{"compound": "FeMn₃Ge₃", "space_group": "P2", "method": "r2SCAN", "total magnetic moment [μB per formula unit]": 11.93}
{"compound": "Cd₂GaFe₃", "space_group": "P4/mmm", "method": "r2SCAN", "remark": "doubtful: the cells may differ in a second way, such as a distortion that only some of them made, so their differences needn't come from the stated change; another spin order may be lower", "total magnetic moment [μB per formula unit]": 8.14}
{"compound": "Pd₂ZrLaSb₂", "space_group": "P-3m1", "method": "r2SCAN", "total magnetic moment [μB per formula unit]": 0.00}
{"compound": "Al₃RhTi₁₂", "space_group": "P4/mmm", "method": "r2SCAN", "total magnetic moment [μB per formula unit]": 0.00}
{"compound": "MgCdAs4", "space_group": "F222", "method": "r2SCAN", "total magnetic moment [μB per formula unit]": 0.00}
{"compound": "ZrHf₂CN₂", "space_group": "P6₃/mmc", "method": "r2SCAN", "total magnetic moment [μB per formula unit]": 0.00}
{"compound": "Pd₂Se", "space_group": "Pnma", "method": "r2SCAN", "total magnetic moment [μB per formula unit]": 0.00}
{"compound": "CuSr₂O₂Br₂", "space_group": "I4/mmm", "method": "HSE06+D3", "remark": "in its own antiferromagnetic order", "total magnetic moment [μB per formula unit]": 0.00}
{"compound": "HfBiKS₄", "space_group": "Cm", "method": "r²SCAN+rVV10", "total magnetic moment [μB per formula unit]": 0.00}
{"compound": "SbS", "space_group": "P-3m1", "method": "optB86b-vdW", "total magnetic moment [μB per formula unit]": 0.00}
{"compound": "BiLaNa₂O₄", "space_group": "C2", "method": "r²SCAN+rVV10", "total magnetic moment [μB per formula unit]": 0.00}
{"compound": "Ir₇Fe", "space_group": "Fm-3m", "method": "r2SCAN", "remark": "not the ground state", "total magnetic moment [μB per formula unit]": 4.51}
{"compound": "VMnF₅", "space_group": "Immm", "method": "r²SCAN+U", "total magnetic moment [μB per formula unit]": 0.00}
{"compound": "Hf9Mo3CrGa", "space_group": "P63/mmc", "method": "PBE", "total magnetic moment [μB per formula unit]": 0.00}
{"compound": "U₂YRb₃Te₆", "space_group": "C2/m", "method": "r²SCAN+rVV10", "total magnetic moment [μB per formula unit]": 6.0}
{"compound": "MnMgSe₂", "space_group": "P-4m2", "method": "WC", "remark": "other calculations of this phase find no net moment", "total magnetic moment [μB per formula unit]": 5.0}